DFT results

S on O's site in amorphous InGaZnO4 (mean over sites) was studied in HSE06 (remark: this method missed its lab check; a learned potential made the glass), where its +1 → 0 charge transition level above the valence band top, atoms fixed in the relaxed structure of charge state +1 equals 1.93 eV and its EC − Et, vertical transition +1 → 0 equals 0.76 eV.